DFT results

We ran r2SCAN+rVV10 on cubic Cu3Au(100)/orthorhombic InGaN2(010) [wurtzite (10-10)] and found that its shortest interfacial contact distance is 1.94 Å and its interface dipole potential is 0.07 eV. We ran r2SCAN meta-GGA on CuFe4Zr [#216] and found that its μ0M is 1.27 T and its spin polarization of the density of states at the Fermi level is -18 %. When CrTeSe4 [#10] is calculated with r2SCAN+rVV10, the elastic stiffness constant C46 is -7.1 GPa. When sulvanite-type copper tantalum sulfide is calculated with r2SCAN meta-GGA, the elastic stiffness constant C11 is 97.5 GPa, the elastic stiffness constant C12 is 14.7 GPa and the elastic stiffness constant C44 is 20.0 GPa. We ran DFT-LDA on TlKBr2 [#166] (cell parameters taken from KTlI2) and found that its GH is 6.62 GPa, its VRH-averaged elastic modulus E is 16.07 GPa, its second-order elastic constant C11 is 17.44 GPa, its second-order elastic constant C12 is 4.40 GPa and its second-order elastic constant C13 is 5.81 GPa. When Sn2CdSrCl8 [#2] is calculated with r2SCAN+rVV10, the principal EFG component Vzz at the Sr site is 4.62 ×10²¹ V/m², the EFG asymmetry parameter η at the Sr site is 0.55, the abs(CQ) for Sr is 34.1 MHz, the highest ν_NQR(Sr) is 5.54 MHz, the principal EFG component Vzz at the Cd site is -2.27 ×10²¹ V/m² and the EFG asymmetry parameter η at the Cd site is 0.49. We ran r2SCAN+U on Ni2FeV3P6O24 [#1] and found that its shortest P–O distance is 1.50 Å, its shortest V–O distance is 1.84 Å, its shortest Fe–O distance is 1.92 Å and its shortest Ni–O distance is 2.09 Å. When BeMgS2 [#122] is calculated with r2SCAN meta-GGA, the G-modulus is 36.0 GPa, the E is 93.2 GPa, the Poisson's ratio (μ) is 0.30, the mass per unit volume is 2.23 g/cm3, the inverse volume compressibility is 75.3 GPa and the universal anisotropy index A^U is 0.93. We ran r2SCAN+U and HSE06 on FeSr2SbO6 [#12] and found that its ωLO,max is 752 1/cm. When CrCoS2 [#115] is calculated with r2SCAN+rVV10, the imaginary dielectric function ε2 (interband only) at 0.5 eV is 6.8, the imaginary dielectric function ε2 (interband only) at 0.75 eV is 4.7, the imaginary dielectric function ε2 (interband only) at 1 eV is 9.0, the imaginary dielectric function ε2 (interband only) at 1.25 eV is 11, the imaginary dielectric function ε2 (interband only) at 1.5 eV is 7.7 and the imaginary dielectric function ε2 (interband only) at 2 eV is 7.7. When WCrF6 [#148] is calculated with r2SCAN+U, the formation energy relative to the convex hull is 0.0 meV atom⁻¹ and the mass per unit volume is 5.62 g/cm3. When Mn5WP6O24 [#1] is calculated with r2SCAN+U, the formation energy relative to the convex hull is 54 meV atom⁻¹ and the mass per unit volume is 3.74 g/cm3.